Computed values

Cs$_{2}$O$_{13}$V$_{5}$ [I4mm] / PBEsol+DMFT at 600 K / magnetic-ion character at the poorer band edge in DMFT, set to 0 if gapless or if a wide band determines the gap: 6 %